First-principles data

La5In2Se2 in Cmce was studied in r²SCAN+rVV10, where its DOS at the Fermi level equals 0.84 per eV per atom.

Ba4BiSbO in No. 107 was studied in r²SCAN shifted to the HSE06 gap+SOC, where its calculated absorption onset energy minus bandgap equals 0.10 eV, its direct absorption edge (α = 10 μm⁻¹) equals 1.88 eV, its direct absorption coefficient at 589 nm equals 16 per μm and its theoretical maximum power conversion efficiency of a 0.5 μm thick solar cell from direct absorption equals 22.5 %.